Within r2SCAN, CaNiGeN (P4/nmm) is found to have an energy above hull of 0.0 meV/atom, a cohesive energy of 4.59 eV/atom, a states at Fermi level of 0.26 per eV per atom, an unenhanced Sommerfeld coefficient of 2.40 mJ/(mol K²) and a density of 5.23 g/cm³.

Ca3LaSn12 (P4/mmm) was studied in r2SCAN, where its energy above hull equals 41 meV/atom, its cohesive energy equals 3.49 eV/atom, its states at Fermi level equals 0.39 per eV per atom, its unenhanced Sommerfeld coefficient equals 14.7 mJ/(mol K²), its density equals 6.51 g/cm³ and its formation energy with spin-orbit coupling equals -0.407 eV/atom.

NiRuRh2 (Pmmm) was studied in r2SCAN, where its energy above hull equals 48 meV/atom, its cohesive energy equals 5.41 eV/atom, its states at Fermi level equals 1.05 per eV per atom, its unenhanced Sommerfeld coefficient equals 9.88 mJ/(mol K²) and its density equals 11.73 g/cm³.

Ca6Pt5 (Immm) was studied in r2SCAN, where its energy above hull equals 38 meV/atom, its cohesive energy equals 4.62 eV/atom, its states at Fermi level equals 0.28 per eV per atom, its unenhanced Sommerfeld coefficient equals 7.2 mJ/(mol K²), its density equals 8.06 g/cm³ and its formation energy with spin-orbit coupling equals -0.846 eV/atom.

Within r2SCAN, Ce3In5 (Cmcm) is found to have an energy above hull of 0.0 meV/atom, a cohesive energy of 3.59 eV/atom, a states at Fermi level of 0.80 per eV per atom, an unenhanced Sommerfeld coefficient of 15.04 mJ/(mol K²) and a density of 7.27 g/cm³.

Within r2SCAN, Ta3NbOs2 (Cmmm) is found to have an energy above hull of 31 meV/atom, a cohesive energy of 8.14 eV/atom, a states at Fermi level of 0.29 per eV per atom, an unenhanced Sommerfeld coefficient of 4.14 mJ/(mol K²), a density of 17.1 g/cm³ and a formation energy with spin-orbit coupling of -0.398 eV/atom.

Within r2SCAN, AgPtSr4 (C2/c) is found to have an energy above hull of 62 meV/atom, a cohesive energy of 3.04 eV/atom, a states at Fermi level of 0.61 per eV per atom, an unenhanced Sommerfeld coefficient of 8.64 mJ/(mol K²), a density of 4.63 g/cm³ and a formation energy with spin-orbit coupling of -0.391 eV/atom.

Ti2NbPd (P4/mmm) was studied in r2SCAN, where its energy above hull equals 16 meV/atom, its cohesive energy equals 5.30 eV/atom, its states at Fermi level equals 0.78 per eV per atom, its unenhanced Sommerfeld coefficient equals 7.32 mJ/(mol K²) and its density equals 7.47 g/cm³.

Au6MnZn12 (R-3) was studied in r2SCAN, where its energy above hull equals 29 meV/atom, its cohesive energy equals 2.36 eV/atom, its states at Fermi level equals 0.26 per eV per atom, its unenhanced Sommerfeld coefficient equals 11.6 mJ/(mol K²), its density equals 11.31 g/cm³ and its formation energy with spin-orbit coupling equals -0.189 eV/atom.

Within r2SCAN, AlLa2Si (Amm2) is found to have an energy above hull of 0.0 meV/atom, a cohesive energy of 4.70 eV/atom, a states at Fermi level of 0.44 per eV per atom, an unenhanced Sommerfeld coefficient of 4.20 mJ/(mol K²) and a density of 4.99 g/cm³.

TiPd8Al2 (C2/m) was studied in r2SCAN, where its energy above hull equals 62 meV/atom, its cohesive energy equals 4.71 eV/atom, its states at Fermi level equals 0.49 per eV per atom, its unenhanced Sommerfeld coefficient equals 12.6 mJ/(mol K²) and its density equals 9.81 g/cm³.

Cu2GaIr (P4/mmm) was studied in r2SCAN, where its energy above hull equals 15 meV/atom, its cohesive energy equals 4.65 eV/atom, its states at Fermi level equals 0.25 per eV per atom, its unenhanced Sommerfeld coefficient equals 2.32 mJ/(mol K²), its density equals 12.62 g/cm³ and its formation energy with spin-orbit coupling equals -0.204 eV/atom.

Au2LaSi2 (I4/mmm) was studied in r2SCAN, where its energy above hull equals 0.0 meV/atom, its cohesive energy equals 4.72 eV/atom, its states at Fermi level equals 0.26 per eV per atom, its unenhanced Sommerfeld coefficient equals 3.10 mJ/(mol K²), its density equals 9.98 g/cm³ and its formation energy with spin-orbit coupling equals -0.713 eV/atom.

PtRhW2 (Cmmm) was studied in r2SCAN, where its energy above hull equals 56 meV/atom, its cohesive energy equals 6.94 eV/atom, its states at Fermi level equals 0.59 per eV per atom, its unenhanced Sommerfeld coefficient equals 5.56 mJ/(mol K²), its density equals 18.49 g/cm³ and its formation energy with spin-orbit coupling equals -0.162 eV/atom.

Within r2SCAN, Fe6NiPt5 (Immm) is found to have an energy above hull of 8 meV/atom, a cohesive energy of 5.39 eV/atom, a states at Fermi level of 0.62 per eV per atom, an unenhanced Sommerfeld coefficient of 17.4 mJ/(mol K²), a density of 14.03 g/cm³ and a formation energy with spin-orbit coupling of -0.290 eV/atom.

Ti4NiRu (P4/mmm) was studied in r2SCAN, where its energy above hull equals 17 meV/atom, its cohesive energy equals 5.36 eV/atom, its states at Fermi level equals 0.77 per eV per atom, its unenhanced Sommerfeld coefficient equals 10.92 mJ/(mol K²) and its density equals 6.57 g/cm³.

Within r²SCAN+rVV10, SSn6Te5 (C2/m) is found to have an energy above hull of 37 meV/atom, a cohesive energy of 3.32 eV/atom, a states at Fermi level of 0.006 per eV per atom, an unenhanced Sommerfeld coefficient of 0.16 mJ/(mol K²), a density of 6.30 g/cm³ and a formation energy with spin-orbit coupling of -0.274 eV/atom.

AuCa3Pd2 (Cmmm) was studied in r2SCAN, where its energy above hull equals 23 meV/atom, its cohesive energy equals 3.70 eV/atom, its states at Fermi level equals 0.28 per eV per atom, its unenhanced Sommerfeld coefficient equals 3.90 mJ/(mol K²), its density equals 6.60 g/cm³ and its formation energy with spin-orbit coupling equals -0.721 eV/atom.

Within r2SCAN, Al2C2TiV3 (P3m1) is found to have an energy above hull of 5 meV/atom, a cohesive energy of 5.77 eV/atom, a states at Fermi level of 0.52 per eV per atom, an unenhanced Sommerfeld coefficient of 9.76 mJ/(mol K²) and a density of 4.71 g/cm³.

Bi2FeO9Ra3 (P-3m1) was studied in r²SCAN+U, where its energy above hull equals 3 meV/atom, its states at Fermi level equals 0.08 per eV per atom, its unenhanced Sommerfeld coefficient equals 2.9 mJ/(mol K²), its density equals 9.29 g/cm³ and its formation energy with spin-orbit coupling equals -2.000 eV/atom.

IrRhSnTi (I-4m2) was studied in r2SCAN, where its energy above hull equals 16 meV/atom, its cohesive energy equals 5.85 eV/atom, its states at Fermi level equals 0.20 per eV per atom, its unenhanced Sommerfeld coefficient equals 1.84 mJ/(mol K²), its density equals 12.27 g/cm³ and its formation energy with spin-orbit coupling equals -0.715 eV/atom.

Within r2SCAN, NiPd3 (Pnnm) is found to have an energy above hull of 33 meV/atom, a cohesive energy of 4.23 eV/atom, a states at Fermi level of 0.72 per eV per atom, an unenhanced Sommerfeld coefficient of 6.84 mJ/(mol K²) and a density of 11.09 g/cm³.

Within r2SCAN, RaN2 (C2/c) is found to have an energy above hull of 0.0 meV/atom, a cohesive energy of 4.22 eV/atom, a states at Fermi level of 0.16 per eV per atom, an unenhanced Sommerfeld coefficient of 1.11 mJ/(mol K²), a density of 6.92 g/cm³ and a formation energy with spin-orbit coupling of -0.534 eV/atom.

La2Rh3Zn (R-3m) was studied in r2SCAN, where its energy above hull equals 0.0 meV/atom, its cohesive energy equals 5.02 eV/atom, its states at Fermi level equals 0.49 per eV per atom, its unenhanced Sommerfeld coefficient equals 6.90 mJ/(mol K²) and its density equals 9.54 g/cm³.

Within r2SCAN, C2GaSiTi4 (P-6m2) is found to have an energy above hull of 35 meV/atom, a cohesive energy of 6.04 eV/atom, a states at Fermi level of 0.33 per eV per atom, an unenhanced Sommerfeld coefficient of 6.24 mJ/(mol K²) and a density of 4.92 g/cm³.

Within r2SCAN, MgPd2Sb (P63/mmc) is found to have an energy above hull of 45 meV/atom, a cohesive energy of 3.69 eV/atom, a states at Fermi level of 0.27 per eV per atom, an unenhanced Sommerfeld coefficient of 2.56 mJ/(mol K²), a density of 8.31 g/cm³ and a formation energy with spin-orbit coupling of -0.571 eV/atom.

Within r2SCAN, Ca2FeIr4Si3 (P-4m2) is found to have an energy above hull of 0.0 meV/atom, a cohesive energy of 5.99 eV/atom, a states at Fermi level of 0.32 per eV per atom, an unenhanced Sommerfeld coefficient of 7.5 mJ/(mol K²), a density of 9.79 g/cm³ and a formation energy with spin-orbit coupling of -0.836 eV/atom.

NiRhSn2 (Pnnm) was studied in r2SCAN, where its energy above hull equals 20 meV/atom, its cohesive energy equals 4.49 eV/atom, its states at Fermi level equals 0.44 per eV per atom, its unenhanced Sommerfeld coefficient equals 4.12 mJ/(mol K²), its density equals 9.11 g/cm³ and its formation energy with spin-orbit coupling equals -0.336 eV/atom.

Within r2SCAN, SnTi6W (Amm2) is found to have an energy above hull of 66 meV/atom, a cohesive energy of 5.04 eV/atom, a states at Fermi level of 0.88 per eV per atom, an unenhanced Sommerfeld coefficient of 16.64 mJ/(mol K²), a density of 7.07 g/cm³ and a formation energy with spin-orbit coupling of -0.113 eV/atom.

Co2FeGd2 (Immm) was studied in r2SCAN, where its energy above hull equals 63 meV/atom, its cohesive energy equals 4.49 eV/atom, its states at Fermi level equals 0.71 per eV per atom, its unenhanced Sommerfeld coefficient equals 8.35 mJ/(mol K²) and its density equals 8.80 g/cm³.

Ag6Ga2Zn3 (P-1) was studied in r2SCAN, where its energy above hull equals 39 meV/atom, its cohesive energy equals 2.48 eV/atom, its states at Fermi level equals 0.25 per eV per atom, its unenhanced Sommerfeld coefficient equals 6.5 mJ/(mol K²) and its density equals 9.05 g/cm³.

Within r2SCAN, BaIn4Pt (Pmma) is found to have an energy above hull of 53 meV/atom, a cohesive energy of 3.47 eV/atom, a states at Fermi level of 0.28 per eV per atom, an unenhanced Sommerfeld coefficient of 3.90 mJ/(mol K²), a density of 8.29 g/cm³ and a formation energy with spin-orbit coupling of -0.578 eV/atom.